Simulation summary

We ran LDA on a K2NbCl2Br4(001) slab [C2/m] (5.9 Å thick film) (remark: doubtful: it includes the strain energy of another functional's geometry) and found that its E_surf is 0.2 J m-2.
We ran r2SCAN on the (021) surface of Al2V2O7 [P-1] and found that its E_surf is 1.0 J m-2.
When a MgZr2Ti(110) slab [P4/mmm] (4.3 Å thick film) is calculated with EAM (force field), the E_surf is 1.5 J m-2.
We ran HSE06 on a Pt4Pd5Ge4(101) slab [I4/m] (11.1 Å thick film) (remark: doubtful: it includes the strain energy of another functional's geometry) and found that its E_surf is 1.3 J m-2.
When a Ga3AlP4(100) slab [P-43m] is calculated with r2SCAN, the E_surf is 1.2 J m-2.
We ran r2SCAN on a Gd2Si2O7(010) slab [P2_1/c] and found that its E_surf is 0.9 J m-2.
We ran r2SCAN on a TaMo2Si6(105) slab [I4/mmm] and found that its E_surf is 2.3 J m-2.
We ran r2SCAN+rVV10 on a Ho2Mg(131) slab [Cmcm] and found that its E_surf is 1.2 J m-2.
When a Fe5Pd7(100) slab [C2/m] (6.6 Å thick film) is calculated with PBEsol, the E_surf is 2.3 J m-2.
When a TiNb2Ru6Al3(001) slab [Immm] (12.9 Å thick film) is calculated with HSE12s (remark: doubtful: it includes the strain energy of another functional's geometry), the E_surf is 2.9 J m-2.
When a Ta2MoN3(010) slab [Pmc2_1] (8.9 Å thick film) is calculated with optPBE-vdW (remark: doubtful: it includes the strain energy of another functional's geometry), the E_surf is 3.0 J m-2.
When a Mg3Ga8Se9S6(100) slab [P1] is calculated with r2SCAN, the E_surf is 0.5 J m-2.